First-principles data

Formula; Space group; Theory; Result
Rb2CdZn2O4; C2/m; r²SCAN shifted to the HSE06 gap; "refractive index n for 589 nm light polarised normal to (001) 1.89; index of refraction along a at a wavelength of 589 nm 1.96; real part of the refractive index for E ∥ b at 589 nm 1.98"
monoclinic Sr2Pd2Sn; C2/c, no. 15; r²SCAN; "unscreened Drude ħω_p 2.82 eV; minimum unscreened ħω_p over polarizations 2.28 eV; lowest bulk plasmon energy 10.76 eV; plasmonic FOM (−Re ε/Im ε) at 633 nm 0.24; total solar absorptance of an opaque surface 45 %; fraction of daylight transmitted by a 10-nm-thick film 37 %"